Formula  Space group  Method  Result
MgAg3  I4/mmm  PET-OMAD-S (machine-learned potential)  cell volume (8 atoms) 135.4 Å³
Ti4AlAsN2  P-6m2  MS-B86bl  cell volume (8 atoms) 105.0 Å³
Sr2Zr7O16  R-3  r²SCAN0  cell volume (hexagonal axes, 75 atoms) 942.0 Å³
Cu3Y3CdMg2  Amm2  OFR2  cell volume 369.1 Å³; number of atoms in the cell 18
PbSnSi2Ge4  Fmm2  GFN1-xTB (tight binding)  cell volume 850.5 Å³; number of formula units Z 4
Mn11Cu2Ga7  P4/mmm  DFT-r2SCAN  cell volume 282.6 Å³; number of atoms in the cell 20
B2 cobalt aluminide  -  DFT-r2SCAN  cell volume 22.60 Å³; number of atoms in the cell 2
Al7Pd3  Im-3m  SevenNet-l3i5 (machine-learned potential)  cell volume 682.3 Å³; number of atoms in the cell 40
Ca2Ge4AsP3  Pm  DFT (LDA)  cell volume 201.1 Å³; number of formula units Z 1
Ge3Si2  I41/amd  MACE-MPA-0 (machine-learned potential)  cell volume 439.6 Å³; number of formula units Z 4
TiZr2HfN4  P-6m2  DFT-r2SCAN  cell volume 90.62 Å³; number of formula units Z 1; volume per atom 11.33 Å³
Si2P4O3F2  P-1  r²SCAN+rVV10  cell volume (Z = 4) 752.4 Å³
ordered LaIn0.5Al1.5  Fmmm  DFT-r2SCAN  cell volume (48 atoms) 1280 Å³
AlPtEuGe2  Imm2  MACE-MPA-0 (machine-learned potential)  cell volume 203.1 Å³; number of formula units Z 2
cubic Laves phase Pt2Sr  -  DFT-PBEsol  cell volume 466.2 Å³; number of formula units Z 8; volume per atom 19.42 Å³
ordered HfSi0.5Ge0.5  Pmmm  DFT (LDA)  cell volume 68.77 Å³; number of atoms in the cell 4
MoNb7Ta4  I4/mmm  DFT-HSE06  cell volume (24 atoms) 423.8 Å³
Y2MnCo3  P63/mmc  DFT-r2SCAN  cell volume 197.0 Å³; number of formula units Z 2
BaSr  Pm-3m  r²SCAN+D3(BJ)+SOC  cell volume 118.5 Å³; number of formula units Z 1
B3AlP3As  Pmm2  DFT-HSE06  cell volume (Z = 1) 112.1 Å³
AcCsSe2  R-3m  r²SCAN+rVV10  cell volume (hexagonal axes) 458.3 Å³; number of formula units Z 3
TlKTe2  P-6m2  r²SCAN+rVV10  cell volume (Z = 1) 163.0 Å³
ordered InP0.2As0.4Sb0.4  Imm2  DFT-r2SCAN  cell volume (20 atoms) 608.5 Å³
Hg2SeTe  Pmc21  PET-MAD-S 1.6 (machine-learned potential)  cell volume 260.9 Å³; number of formula units Z 2
Sb2CrO2Se3  I4/mmm  BEEF-vdW  cell volume 301.6 Å³; number of atoms in the cell 16; volume per atom 18.85 Å³
cerussite (lead carbonate)  Pnma  DFT-PBE  cell volume 281.9 Å³; number of formula units Z 4
Cs2NaBiBr6  Fm-3m  DFT-r2SCAN  cell volume (Z = 4) 1502 Å³
tetragonal lead titanate  P4mm  rev-vdW-DF2  cell volume (5 atoms) 64.02 Å³; volume per atom 12.80 Å³
ordered NbW0.5Mo0.5  Pmmm  PET-OMAD-S (machine-learned potential)  cell volume (4 atoms) 65.62 Å³
TiMoFe2  P4/mmm  EAM (force field)  cell volume 55.11 Å³; number of formula units Z 1; volume per atom 13.78 Å³
NbHf2BaN5  Immm  DFT-r2SCAN  cell volume (Z = 2) 243.7 Å³; volume per atom 13.54 Å³
Cu3AsSeS3  Amm2  DFT-PBEsol  cell volume (Z = 4) 598.9 Å³; volume per atom 18.72 Å³